Computed values

Task: estimate the r2SCAN+rVV10 result for triclinic YbPSe4 [P-1].
Answer: energy above the convex hull 14 meV atom⁻¹, cohesive energy (E_coh) 3.61 eV atom⁻¹, electronic density of states at the Fermi level N(E_F) 0.49 per eV per atom, γ_bare 7.02 mJ/(mol K²), theoretical density 5.51 g cm⁻³ and formation energy per atom including spin-orbit coupling -0.858 eV atom⁻¹